VAgOF4 (No. 14)
functional: r²SCAN
S_vib(50 K): 29.4 J/(mol K)
S_vib(100 K): 71.4 J/(mol K)
S_vib(200 K): 140.7 J/(mol K)
S_vib(298 K): 193.2 J/(mol K)
S_vib(600 K): 301.0 J/(mol K)
S_vib(1000 K): 386.4 J/(mol K)

Pd6Ag2P (Fm-3m)
functional: r²SCAN
energy above the ground-state hull: 7 meV per atom
energy of cohesion: 4.02 eV/atom
DOS at the Fermi level: 0.35 per eV per atom
unenhanced Sommerfeld coefficient γ: 7.38 mJ/(mol K²)
density: 10.24 g/cm³

La2BaSe4 (No. 63)
functional: r2SCAN+rVV10
C_V at 50 K: 84.0 J/(mol K)
C_V at 100 K: 139.3 J/(mol K)
C_V at 200 K: 164.5 J/(mol K)
C_V at 298 K: 170.1 J/(mol K)
C_V at 600 K: 173.6 J/(mol K)
C_V at 1000 K: 174.3 J/(mol K)

ZnCu3Pt4 (No. 139)
functional: r²SCAN
energy above the ground-state hull: 8 meV per atom
energy of cohesion: 4.78 eV/atom
DOS at the Fermi level: 0.38 per eV per atom
unenhanced Sommerfeld coefficient γ: 7.20 mJ/(mol K²)
density: 15.79 g/cm³
DFT+SOC formation energy: -0.272 eV/atom